DFT results

## Ba$_{2}$Ca$_{12}$Ga$_{7}$ (P-6)
DFT-r2SCAN results
states at the Fermi level: 0.57 per eV per atom

## FrKN$_{4}$ (I4$_{1}$/amd)
DFT-r2SCAN results
states at the Fermi level: 0.48 per eV per atom

## Sr$_{3}$Ga$_{2}$TaO$_{9}$ (P-3m1)
DFT-r2SCAN results
states at the Fermi level: 0.20 per eV per atom

## Hf$_{4}$CuZn$_{3}$ (P4/mmm)
DFT-r2SCAN results
states at the Fermi level: 0.62 per eV per atom